DFT results

Formula, Space group, Case, Functional, Remark, Total energy with respect to the R3 configuration with 71% unlike-atom pairs [meV/atom]
rhombohedral SnLa₂SrO₆, "R3, rhombohedral", R3 order with 62% unlike pairs, DFT-PBEsol, doubtful: a label or description may not fit the structure that was computed, -11.07